compound & symmetry & method & remark & result \\
\hline
Cu2ZnSiSe2Te2 & C2 & DFT (LDA) & doubtful: it includes the strain energy of another functional's geometry & enthalpy of formation -0.2 eV per atom \\
glassy Ge–Te–Se (5 at.% Ge, 10 at.% Te and 85 at.% Se) & - & r²SCAN+rVV10 & a learned potential made the glass; this method failed its lab check; its conductivities tend to be low & k_AF (T = 300 K) 0.128 W/m·K; thermal diffusivity D at T = 300 K 0.102 mm²/s \\